Computed values

Formula; Space group; System; Functional; Remark; Result
SrIn2Se2S2; Cccm; -; r2SCAN+rVV10; -; "electric field gradient (EFG) Vzz at strontium nuclei 2.25 ×10²¹ V/m²; electric field gradient asymmetry η at the strontium nucleus 0.50; magnitude of the Sr quadrupole coupling constant 16.6 MHz; frequency of the uppermost Sr NQR line 2.71 MHz; electric field gradient (EFG) Vzz at indium nuclei -9.10 ×10²¹ V/m²; electric field gradient asymmetry η at the indium nucleus 0.45"
B4 zinc monoxide; -; oxygen self-interstitial (O_i); hybrid DFT (HSE06); further charges may be stable; "ZPL of the conduction-band-to-defect transition (initial charge state +1) 1.93 eV; Franck–Condon relaxation energy on electron trapping by the +1 charge state 1.20 eV; mean energy of the phonons coupled to electron capture by a center of charge +1 101 meV; HR factor S, lower limit (e⁻ capture, charge state +1) 11.9; configuration-coordinate crossing-point barrier for electron capture by the +1 charge state 0.11 eV"